Computed values

magnesium lead tin sulfide MgPb2SnS4 [P2/m, #10]
functional: LDA
formation energy per atom: -0.76 eV per atom

platinum nickel germanide PtNi2Ge [I-4m2, #119]
functional: r2SCAN
formation energy per atom: -0.24 eV per atom

titanium telluride Ti3Te5 [P-1, #2]
functional: r²SCAN+rVV10
formation energy per atom: -0.85 eV per atom

ordered Mg0.75Zn0.25Se [P-43m, #215]
functional: HSE06
formation energy per atom: -1.27 eV per atom

InGaTeSe [P63mc, #186]
functional: HSEsol
formation energy per atom: -0.52 eV per atom

calcium nickel silicide CaNiSi2 [R-3m, #166]
functional: r2SCAN
formation energy per atom: -0.60 eV per atom

Ag3TaSe2Te2 [Cmm2]
functional: PBEsol
formation energy per atom: -0.28 eV per atom

indium aluminum sulfide In4AlS6 [Cc, #9]
functional: r²SCAN+rVV10
formation energy per atom: -0.74 eV per atom

chromium boride Cr5B3 [I4/mcm, #140]
functional: r²SCAN+D4
formation energy per atom: -0.32 eV per atom
measured: formation enthalpy = -248.9 kJ/mol, or -0.3225 eV/atom (tetragonal, 298 K)

CaVCl4 [C2/m]
functional: r²SCAN+U+rVV10
formation energy per atom: -2.14 eV per atom

copper chromium oxide CuCr2O4 [I41/amd, #141]
functional: r2SCAN
formation energy per atom: -1.95 eV per atom
measured: formation enthalpy = -1293.3 kJ/mol (tetragonal, 298 K)

strontium iron arsenide SrFe2As2 [I4/mmm, #139]
functional: vdW-DF-cx
formation energy per atom: -0.60 eV per atom